DFT results

When Sc$_{12}$Ni$_{6}$Sn (space group Im-3, cubic) is calculated with r²SCAN, the energy above hull is 10 meV/atom, the cohesive energy is 4.60 eV/atom, the states at Fermi level is 1.07 per eV per atom, the unenhanced Sommerfeld coefficient is 48.1 mJ/(mol K²), the density is 4.57 g/cm³ and the formation energy with spin-orbit coupling is -0.419 eV/atom. We ran PBEsol+DMFT on Sc$_{2}$Ti$_{3}$N$_{4}$ (space group P-3m1, trigonal) (on the lattice of Sc2Hf3N4) and found that its electronic heat capacity coefficient γ is 15.021 mJ/(mol K²).